Calculated properties

When ordered CdS₀.₇₅Se₀.₂₅ [Cm] is calculated with PET-OMAD-S (machine-learned potential), the formation energy is -0.61 eV per atom.

When Na₂TeF₆ [P3̄1m] is calculated with DFT-r2SCAN, the formation energy is -2.55 eV per atom.

When a random alloy of Nb0.5V0.5Si2 [P6222] is calculated with DFT-r2SCAN, the formation energy is -0.47 eV per atom.

We ran MACE-MPA-0 (machine-learned potential) on intermetallic ZrTaHf₂ [Fm3̄m] and found that its formation energy is 0.17 eV per atom.